{"compound": "Cu2RhSe2S", "space_group": "C2/m", "method": "r²SCAN", "main component V_zz of the EFG tensor at Rh [×10²¹ V/m²]": -1.96, "asymmetry parameter of the electric field gradient at Rh": 0.90, "main component V_zz of the EFG tensor at S [×10²¹ V/m²]": -6.99, "asymmetry parameter of the electric field gradient at S": 0.04, "magnitude of C_Q(S) [MHz]": 11.7, "highest-frequency S NQR line [MHz]": 5.87}
{"compound": "rhombohedral copper gold oxide CuAuO2", "space_group": "R-3m", "method": "r²SCAN", "main component V_zz of the EFG tensor at Cu [×10²¹ V/m²]": 0.25, "asymmetry parameter of the electric field gradient at Cu": 0.70, "magnitude of C_Q(Cu) [MHz]": 1.31, "highest-frequency Cu NQR line [MHz]": 0.704, "main component V_zz of the EFG tensor at O [×10²¹ V/m²]": 6.36, "asymmetry parameter of the electric field gradient at O": 0.08}
{"compound": "triclinic C9H12ClN3O4", "space_group": "P-1", "method": "r²SCAN+rVV10", "main component V_zz of the EFG tensor at Cl [×10²¹ V/m²]": -3.40, "asymmetry parameter of the electric field gradient at Cl": 0.96, "magnitude of C_Q(Cl) [MHz]": 6.72, "highest-frequency Cl NQR line [MHz]": 3.84}
{"compound": "CaAu6Sn2", "space_group": "P4/mmm", "method": "r²SCAN", "main component V_zz of the EFG tensor at Ca [×10²¹ V/m²]": -0.50, "asymmetry parameter of the electric field gradient at Ca": 0.00, "magnitude of C_Q(Ca) [MHz]": 0.494, "highest-frequency Ca NQR line [MHz]": 0.106, "main component V_zz of the EFG tensor at Sn [×10²¹ V/m²]": 5.86, "asymmetry parameter of the electric field gradient at Sn": 0.00}
{"compound": "monoclinic Ca-Au-Al compound Ca2Au7Al3", "space_group": "P2/m", "method": "r²SCAN", "main component V_zz of the EFG tensor at Ca [×10²¹ V/m²]": 2.37, "asymmetry parameter of the electric field gradient at Ca": 0.50, "magnitude of C_Q(Ca) [MHz]": 2.34, "highest-frequency Ca NQR line [MHz]": 0.488}
{"compound": "tetragonal Ru-Pt-Ag compound RuPtAg", "space_group": "P4/nmm", "method": "r²SCAN", "main component V_zz of the EFG tensor at Ru [×10²¹ V/m²]": -0.69, "asymmetry parameter of the electric field gradient at Ru": 0.00, "main component V_zz of the EFG tensor at Ag [×10²¹ V/m²]": -0.89, "asymmetry parameter of the electric field gradient at Ag": 0.00}
{"compound": "Ti5MnRh6", "space_group": "P2/m", "method": "r²SCAN", "main component V_zz of the EFG tensor at Mn [×10²¹ V/m²]": -0.85, "asymmetry parameter of the electric field gradient at Mn": 0.00, "magnitude of C_Q(Mn) [MHz]": 6.82, "highest-frequency Mn NQR line [MHz]": 2.05}
{"compound": "BaIr6Ga12", "space_group": "R-3m", "method": "r²SCAN", "main component V_zz of the EFG tensor at Ba [×10²¹ V/m²]": 1.78, "asymmetry parameter of the electric field gradient at Ba": 0.00, "magnitude of C_Q(Ba) [MHz]": 10.1, "highest-frequency Ba NQR line [MHz]": 5.07}
{"compound": "SrLaAgTe3", "space_group": "Pnma", "method": "r²SCAN+rVV10", "main component V_zz of the EFG tensor at La [×10²¹ V/m²]": -2.90, "asymmetry parameter of the electric field gradient at La": 0.74, "magnitude of C_Q(La) [MHz]": 14.4, "highest-frequency La NQR line [MHz]": 2.91}
{"compound": "triclinic C28H20Fe2N4O20Sr", "space_group": "P-1", "method": "r²SCAN+rVV10", "main component V_zz of the EFG tensor at Sr [×10²¹ V/m²]": -3.58, "asymmetry parameter of the electric field gradient at Sr": 0.86, "magnitude of C_Q(Sr) [MHz]": 26.4, "highest-frequency Sr NQR line [MHz]": 4.12, "main component V_zz of the EFG tensor at Fe [×10²¹ V/m²]": -2.29, "asymmetry parameter of the electric field gradient at Fe": 0.77}
{"compound": "La4CoPt", "space_group": "C2/c", "method": "r²SCAN", "main component V_zz of the EFG tensor at Co [×10²¹ V/m²]": 14.9, "asymmetry parameter of the electric field gradient at Co": 0.22, "magnitude of C_Q(Co) [MHz]": 151, "highest-frequency Co NQR line [MHz]": 32.2}
{"compound": "hexagonal La-Mg-Pd compound LaMg3Pd2", "space_group": "P6/mmm", "method": "r²SCAN", "main component V_zz of the EFG tensor at Pd [×10²¹ V/m²]": 6.57, "asymmetry parameter of the electric field gradient at Pd": 0.54, "magnitude of C_Q(Pd) [MHz]": 105, "highest-frequency Pd NQR line [MHz]": 29.9}
{"compound": "orthorhombic Mg-Ag-Sn-Bi compound Mg2Ag7Sn2Bi", "space_group": "Cmmm", "method": "r²SCAN", "main component V_zz of the EFG tensor at Mg [×10²¹ V/m²]": 0.96, "asymmetry parameter of the electric field gradient at Mg": 0.34, "magnitude of C_Q(Mg) [MHz]": 4.61, "highest-frequency Mg NQR line [MHz]": 1.35, "main component V_zz of the EFG tensor at Sn [×10²¹ V/m²]": 5.85, "asymmetry parameter of the electric field gradient at Sn": 0.89}
{"compound": "tetragonal lanthanum palladium copper germanide La2PdCu4Ge3", "space_group": "P-4m2", "method": "r²SCAN", "main component V_zz of the EFG tensor at La [×10²¹ V/m²]": -2.99, "asymmetry parameter of the electric field gradient at La": 0.78, "magnitude of C_Q(La) [MHz]": 14.9, "highest-frequency La NQR line [MHz]": 2.99, "main component V_zz of the EFG tensor at Pd [×10²¹ V/m²]": 10.1, "asymmetry parameter of the electric field gradient at Pd": 0.00}
{"compound": "hexagonal Cu-Au-Ga compound Cu3Au3Ga", "space_group": "P6_3/m", "method": "r²SCAN", "main component V_zz of the EFG tensor at Cu [×10²¹ V/m²]": -1.93, "asymmetry parameter of the electric field gradient at Cu": 0.26, "magnitude of C_Q(Cu) [MHz]": 10.3, "highest-frequency Cu NQR line [MHz]": 5.19, "main component V_zz of the EFG tensor at Ga [×10²¹ V/m²]": 1.00, "asymmetry parameter of the electric field gradient at Ga": 0.00}
{"compound": "tetragonal Ba2 N1 Rh1 Sb1", "space_group": "P4/mmm", "method": "r²SCAN+rVV10", "main component V_zz of the EFG tensor at Sb [×10²¹ V/m²]": 40.5, "asymmetry parameter of the electric field gradient at Sb": 0.00, "magnitude of C_Q(Sb) [MHz]": 532, "highest-frequency Sb NQR line [MHz]": 160, "main component V_zz of the EFG tensor at N [×10²¹ V/m²]": -6.39, "asymmetry parameter of the electric field gradient at N": 0.00}
{"compound": "Hg3SiTe2F6", "space_group": "C2/m", "method": "r²SCAN+rVV10", "main component V_zz of the EFG tensor at Te [×10²¹ V/m²]": 14.7, "asymmetry parameter of the electric field gradient at Te": 0.96}
{"compound": "orthorhombic B3 Be4 O9 Rb1", "space_group": "Pnma", "method": "r²SCAN", "main component V_zz of the EFG tensor at Rb [×10²¹ V/m²]": 6.23, "asymmetry parameter of the electric field gradient at Rb": 0.13, "magnitude of C_Q(Rb) [MHz]": 20.1, "highest-frequency Rb NQR line [MHz]": 10.1}
{"compound": "orthorhombic Hf-Fe-Al compound HfFeAl4", "space_group": "Pmma", "method": "r²SCAN", "main component V_zz of the EFG tensor at Hf [×10²¹ V/m²]": 15.5, "asymmetry parameter of the electric field gradient at Hf": 0.91, "magnitude of C_Q(Hf) [MHz]": 1262, "highest-frequency Hf NQR line [MHz]": 246, "main component V_zz of the EFG tensor at Fe [×10²¹ V/m²]": -3.54, "asymmetry parameter of the electric field gradient at Fe": 0.07}
{"compound": "orthorhombic Hf-Ti-W compound HfTiW", "space_group": "Imma", "method": "r²SCAN", "main component V_zz of the EFG tensor at Hf [×10²¹ V/m²]": 8.68, "asymmetry parameter of the electric field gradient at Hf": 0.60, "magnitude of C_Q(Hf) [MHz]": 707, "highest-frequency Hf NQR line [MHz]": 146, "main component V_zz of the EFG tensor at Ti [×10²¹ V/m²]": 2.29, "asymmetry parameter of the electric field gradient at Ti": 1}
{"compound": "monoclinic CrBr2·2H2O", "space_group": "C2/m", "method": "r²SCAN+U+rVV10", "main component V_zz of the EFG tensor at Br [×10²¹ V/m²]": -8.52, "asymmetry parameter of the electric field gradient at Br": 0.05, "magnitude of C_Q(Br) [MHz]": 63.6, "highest-frequency Br NQR line [MHz]": 31.8}
{"compound": "C14H24Br3CoN4", "space_group": "P-1", "method": "r²SCAN+rVV10", "main component V_zz of the EFG tensor at Co [×10²¹ V/m²]": 6.20, "asymmetry parameter of the electric field gradient at Co": 0.81, "magnitude of C_Q(Co) [MHz]": 63.0, "highest-frequency Co NQR line [MHz]": 12.5}
{"compound": "monoclinic Cr-Pd-Au compound CrPd4Au", "space_group": "C2/m", "method": "r²SCAN", "main component V_zz of the EFG tensor at Cr [×10²¹ V/m²]": 1.46, "magnitude of C_Q(Cr) [MHz]": 5.30, "highest-frequency Cr NQR line [MHz]": 2.76}
{"compound": "tetragonal Ba4 Na1 O1 P3", "space_group": "I4/mcm", "method": "r²SCAN+rVV10", "main component V_zz of the EFG tensor at Na [×10²¹ V/m²]": 1.12, "asymmetry parameter of the electric field gradient at Na": 0.00, "magnitude of C_Q(Na) [MHz]": 2.82, "highest-frequency Na NQR line [MHz]": 1.41, "main component V_zz of the EFG tensor at Ba [×10²¹ V/m²]": 8.42, "asymmetry parameter of the electric field gradient at Ba": 0.88}